DFT results

NaPd3Cd4Tl (P6/mmm), element: Na; a learned potential, harmonic, on a structure that the potential relaxed and DFT didn't; upper-to-lower edge frequency ratio of the lowest phonon band gap (machine-learning potential, 1 if no gap): 1; zero-point energy from a machine-learned potential: 19.7 meV atom⁻¹; S_vib (298 K, MLIP): 409.5 J/(mol K); average vibrational frequency of Na from a machine-learning potential: 100 cm-1
triclinic N₅OPSi₃ (P1); first-order quasi-harmonic phonons in HSE06 (with r2SCAN's k-mesh correction); coefficient of linear thermal expansion α_L at 300 K, averaged over directions (HSE06 hybrid functional): 1.1 ×10⁻⁶ K⁻¹; mean α_L (HSE06, 300–1000 K): 2.6 ×10⁻⁶ K⁻¹; average Grüneisen parameter at 300 K (HSE06): 0.26; isochoric temperature derivative of pressure at 300 K from the HSE06 hybrid functional: 0.49 MPa/K; Reuss bulk modulus B_R at 300 K (HSE06): 146.5 GPa; HSE06 isobaric heat capacity at 300 K: 134 J/(mol K)
hexagonal As₃Ir₆SiSr (P6̄m2); r²SCAN; formation energy relative to the convex hull: 64 meV atom⁻¹; atomisation energy per atom: 5.75 eV atom⁻¹; N(E_F): 0.39 per eV per atom; unenhanced Sommerfeld coefficient γ: 10.0 mJ/(mol K²); density ρ: 14.32 g/cm^3; formation enthalpy with spin-orbit coupling: -0.464 eV atom⁻¹
hexagonal Gd₃Ni₈Sn₄ (P6₃mc); r2SCAN+DMFT at 600 K with a fixed double counting; magnetic-ion contribution to the states at the poorer edge of the DMFT gap (0 if there is no gap or a wide band sets it): 0.00 %; electronic heat capacity coefficient by DMFT: 40.4 mJ/(mol K²)
rhombohedral ordered Ga₀.₅Al₀.₅Sb₀.₅As₀.₅ (R3m); r2SCAN+rVV10; formation energy relative to the convex hull: 104 meV atom⁻¹; atomisation energy per atom: 3.46 eV atom⁻¹; N(E_F): 0.004 per eV per atom; unenhanced Sommerfeld coefficient γ: 0.02 mJ/(mol K²); density ρ: 4.72 g/cm^3; formation enthalpy with spin-orbit coupling: -0.303 eV atom⁻¹
Ag5AuTe3 (C2/c); r²SCAN; formation energy relative to the convex hull: 73 meV atom⁻¹; atomisation energy per atom: 2.76 eV atom⁻¹; N(E_F): 0.04 per eV per atom; unenhanced Sommerfeld coefficient γ: 0.81 mJ/(mol K²); density ρ: 8.51 g/cm^3; formation enthalpy with spin-orbit coupling: -0.019 eV atom⁻¹
Pd12Cu3Al (P4/mmm); r²SCAN; formation energy relative to the convex hull: 27 meV atom⁻¹; atomisation energy per atom: 4.23 eV atom⁻¹; N(E_F): 1.05 per eV per atom; unenhanced Sommerfeld coefficient γ: 39.4 mJ/(mol K²); density ρ: 10.91 g/cm^3
orthorhombic Hf₂PPd₈ (Immm); r²SCAN; formation energy relative to the convex hull: 63 meV atom⁻¹; atomisation energy per atom: 5.18 eV atom⁻¹; N(E_F): 0.25 per eV per atom; unenhanced Sommerfeld coefficient γ: 6.4 mJ/(mol K²); density ρ: 11.81 g/cm^3; formation enthalpy with spin-orbit coupling: -0.731 eV atom⁻¹
orthorhombic Br₉Cs₅Nb₂S₄ (Immm); r2SCAN+rVV10; phonon entropy at 50 K: 184 J/(mol K); phonon entropy at 100 K: 402 J/(mol K); phonon entropy at 200 K: 688 J/(mol K); phonon entropy at 298 K: 872 J/(mol K); phonon entropy at 600 K: 1210 J/(mol K); phonon entropy at 1000 K: 1462 J/(mol K)
hexagonal Bi₂O₉Si₃ (P6₃/m); r²SCAN; V(300 K): 13.90 Å³/atom; theoretical density at a temperature of 300 K: 5.51 g/cm^3; B_static: 57 GPa; bulk modulus (0 K): 55 GPa; bulk modulus (300 K): 53 GPa; Cp at 300 K: 238 J/(mol K)
Ta3Mo (P21/m); r²SCAN; formation energy relative to the convex hull: 10 meV atom⁻¹; atomisation energy per atom: 7.49 eV atom⁻¹; N(E_F): 0.86 per eV per atom; unenhanced Sommerfeld coefficient γ: 8.12 mJ/(mol K²); density ρ: 15.28 g/cm^3; formation enthalpy with spin-orbit coupling: -0.120 eV atom⁻¹
trigonal Bi₂InO₆ (P321); r²SCAN; formation energy relative to the convex hull: 70 meV atom⁻¹; atomisation energy per atom: 3.85 eV atom⁻¹; N(E_F): 0.20 per eV per atom; unenhanced Sommerfeld coefficient γ: 4.14 mJ/(mol K²); density ρ: 8.44 g/cm^3; formation enthalpy with spin-orbit coupling: -1.074 eV atom⁻¹
cubic CCo₂Nb₄ (Fd3̄m); r²SCAN; formation energy relative to the convex hull: 25 meV atom⁻¹; atomisation energy per atom: 6.41 eV atom⁻¹; N(E_F): 0.72 per eV per atom; unenhanced Sommerfeld coefficient γ: 11.83 mJ/(mol K²); density ρ: 8.36 g/cm^3
cubic CoGaSn (F4̄3m); PBEsol+DMFT; Sommerfeld coefficient γ: 6.009 mJ/(mol K²)
orthorhombic Ca₁₁Mg₉Zn₄ (Cmmm); r²SCAN; formation energy relative to the convex hull: 42 meV atom⁻¹; atomisation energy per atom: 1.96 eV atom⁻¹; N(E_F): 0.81 per eV per atom; unenhanced Sommerfeld coefficient γ: 46.1 mJ/(mol K²); density ρ: 2.22 g/cm^3
rhombohedral Bi₂CaTe₄ (R3̄m); r2SCAN+rVV10; phonon entropy at 50 K: 66.5 J/(mol K); phonon entropy at 100 K: 154.0 J/(mol K); phonon entropy at 200 K: 263.9 J/(mol K); phonon entropy at 298 K: 331.8 J/(mol K); phonon entropy at 600 K: 452.2 J/(mol K); phonon entropy at 1000 K: 541.1 J/(mol K)
Sc2Pd3Si5 (Ibam); r²SCAN; formation energy relative to the convex hull: 72 meV atom⁻¹; atomisation energy per atom: 5.04 eV atom⁻¹; N(E_F): 0.30 per eV per atom; unenhanced Sommerfeld coefficient γ: 7.0 mJ/(mol K²); density ρ: 5.69 g/cm^3
tetragonal Au₄LaY₅ (P4/mmm); r²SCAN; formation energy relative to the convex hull: 72 meV atom⁻¹; atomisation energy per atom: 4.55 eV atom⁻¹; N(E_F): 0.76 per eV per atom; unenhanced Sommerfeld coefficient γ: 17.9 mJ/(mol K²); density ρ: 8.87 g/cm^3; formation enthalpy with spin-orbit coupling: -0.748 eV atom⁻¹
FeAl (P4/mmm); r²SCAN; heat capacity at constant volume (50 K): 6.6 J/(mol K); heat capacity at constant volume (100 K): 21.2 J/(mol K); heat capacity at constant volume (200 K): 38.2 J/(mol K); heat capacity at constant volume (298 K): 44.0 J/(mol K); heat capacity at constant volume (600 K): 48.2 J/(mol K); heat capacity at constant volume (1000 K): 49.4 J/(mol K)
rhombohedral ordered Ba₀.₅Ca₀.₅Se (R3̄m); PET-OMAD-S (machine-learned potential); softest optical mode frequency at q = 0 (negative if unstable): 94.99 cm-1; direction-averaged CLTE at 300 K: 15.42 ×10⁻⁶ K⁻¹; α_⊥c(300 K): 15.68 ×10⁻⁶ K⁻¹; CTE ∥ c at 300 K: 14.91 ×10⁻⁶ K⁻¹; Grüneisen parameter at 300 K: 1.492; isobaric heat capacity at 300 K: 49.42 J/(mol K)
tetragonal AuFr₂O₂ (I4/mmm); r2SCAN+rVV10; formation energy relative to the convex hull: 6 meV atom⁻¹; N(E_F): 0.40 per eV per atom; unenhanced Sommerfeld coefficient γ: 4.70 mJ/(mol K²); density ρ: 7.98 g/cm^3; formation enthalpy with spin-orbit coupling: -1.022 eV atom⁻¹
WV3C2N2 (P-6m2); PBEsol+DMFT; Sommerfeld coefficient γ: 19.048 mJ/(mol K²)
cubic ordered Ta₀.₅Nb₀.₅W₀.₅Mo₀.₅ (F4̄3m); PBEsol+DMFT; Sommerfeld coefficient γ: 2.726 mJ/(mol K²)
Cs2GeSe4 (C2/m); r2SCAN+rVV10; phonon entropy at 50 K: 75.6 J/(mol K); phonon entropy at 100 K: 156.1 J/(mol K); phonon entropy at 200 K: 260.4 J/(mol K); phonon entropy at 298 K: 326.2 J/(mol K); phonon entropy at 600 K: 445.2 J/(mol K); phonon entropy at 1000 K: 534.1 J/(mol K)
Ca5AuZn2 (I4/mcm); r²SCAN; formation energy relative to the convex hull: 14 meV atom⁻¹; atomisation energy per atom: 2.46 eV atom⁻¹; N(E_F): 0.81 per eV per atom; unenhanced Sommerfeld coefficient γ: 15.20 mJ/(mol K²); density ρ: 3.85 g/cm^3; formation enthalpy with spin-orbit coupling: -0.367 eV atom⁻¹
orthorhombic HfIrPd (Cmcm); PBEsol+DMFT; Sommerfeld coefficient γ: 3.435 mJ/(mol K²)
hexagonal Ba₃MnO₉Ti₂ (P6₃mc); r2SCAN+U; phonon entropy at 50 K: 21 J/(mol K); phonon entropy at 100 K: 80 J/(mol K); phonon entropy at 200 K: 207 J/(mol K); phonon entropy at 298 K: 315 J/(mol K); phonon entropy at 600 K: 546 J/(mol K); phonon entropy at 1000 K: 729 J/(mol K)
orthorhombic Br₄I₂Rb (Fddd); r2SCAN+rVV10; formation energy relative to the convex hull: 100 meV atom⁻¹; atomisation energy per atom: 1.93 eV atom⁻¹; N(E_F): 0.48 per eV per atom; unenhanced Sommerfeld coefficient γ: 7.84 mJ/(mol K²); density ρ: 3.85 g/cm^3; formation enthalpy with spin-orbit coupling: -0.558 eV atom⁻¹
orthorhombic AsCaPd₂ (Pnma); r²SCAN; formation energy relative to the convex hull: 0.0 meV atom⁻¹; atomisation energy per atom: 4.15 eV atom⁻¹; N(E_F): 0.40 per eV per atom; unenhanced Sommerfeld coefficient γ: 3.80 mJ/(mol K²); density ρ: 7.35 g/cm^3
LiSnI4 (C2/m); r2SCAN+rVV10; formation energy relative to the convex hull: 35 meV atom⁻¹; atomisation energy per atom: 2.54 eV atom⁻¹; N(E_F): 0.64 per eV per atom; unenhanced Sommerfeld coefficient γ: 9.00 mJ/(mol K²); density ρ: 4.97 g/cm^3; formation enthalpy with spin-orbit coupling: -0.710 eV atom⁻¹
rhombohedral MgPdSc₄Zn₂ (R3̄m); r²SCAN; formation energy relative to the convex hull: 21 meV atom⁻¹; atomisation energy per atom: 3.54 eV atom⁻¹; N(E_F): 0.64 per eV per atom; unenhanced Sommerfeld coefficient γ: 12.16 mJ/(mol K²); density ρ: 4.75 g/cm^3
rhombohedral O₃Rb₂Sn₂ (R3̄m); r²SCAN; phonon entropy at 50 K: 40.6 J/(mol K); phonon entropy at 100 K: 101.5 J/(mol K); phonon entropy at 200 K: 189.0 J/(mol K); phonon entropy at 298 K: 248.5 J/(mol K); phonon entropy at 600 K: 362.6 J/(mol K); phonon entropy at 1000 K: 450.1 J/(mol K)